{"formula": "defect chalcopyrite CdAl2Se4", "sg": "I-4", "xc": "r2SCAN", "powder SHG coefficient [pm/V]": 13.4, "largest nonlinear optical coefficient d with fundamental and second harmonic polarised in the same direction [pm/V]": 18.4, "Miller coefficient [pm/V]": 0.137}